Simulation summary

formula & space group & functional & result \\
\hline
ReS3TeV & P3m1, no. 156 & PBE+D3(BJ) & unit cell volume 112.6 Å³; number of atoms in the cell 6 \\
Sb$_2$TeSe$_2$ & R3m & HSE06+D3 & unit cell volume (hexagonal axes, 15 atoms) 416.2 Å³ \\
Sr$_4$CdO$_5$ & I4/m & PBE0 & unit cell volume 324.2 Å³; number of formula units Z 2 \\
Sn$_3$Be$_3$Se$_4$Te$_2$ & P3m1 & PBEsol & unit cell volume (Z = 1) 321.3 Å³ \\
RbAlSi & P4/nmm & r2SCAN & unit cell volume 162.6 Å³; number of formula units Z 2; volume per atom 27.10 Å³ \\
LiAlTe$_2$ & P$\bar{4}$m2 & r2SCAN+rVV10 & unit cell volume (Z = 1) 117.2 Å³ \\
skippenite (Bi2TeSe2) & R-3m & rev-vdW-DF2 & unit cell volume (hexagonal axes, Z = 3) 463.6 Å³; volume per atom 30.91 Å³ \\
BaRuPb$_2$O$_6$ & R$\bar{3}$ & HISS & unit cell volume (hexagonal axes, Z = 3) 469.1 Å³ \\